DFT results

| Formula | Symmetry | Theory | Result |
|---|---|---|---|
| Sc4Pd4AgAu3 | Imm2 | DFT (PBEsol) | unit cell volume 410.9 Å³; number of atoms in the cell 24 |
| TiHfS4 | Cmmm | PET-OMAD-S (machine-learned potential) | unit cell volume (12 atoms) 246.0 Å³ |
| Pt3Fe | C2/m | DFT (PBE) | unit cell volume (Z = 2) 119.4 Å³ |
| La5Si2BO13 | Pm | r2SCAN meta-GGA | unit cell volume (42 atoms) 571.6 Å³; volume per atom 13.61 Å³ |
| Nb2Co7 | C2/m | PET-OMat-S (machine-learned potential) | unit cell volume (18 atoms) 216.7 Å³; volume per atom 12.04 Å³ |
| Zr3Pd4As4 | I-42m | r2SCAN meta-GGA | unit cell volume (Z = 2) 446.7 Å³ |
| ordered Mg0.25Zn0.75O | Amm2 | DFT (PBEsol) | unit cell volume 198.3 Å³; number of atoms in the cell 16 |
| LaMn12B6 | R-3m | DFT-LDA | unit cell volume (hexagonal axes, Z = 3) 562.0 Å³ |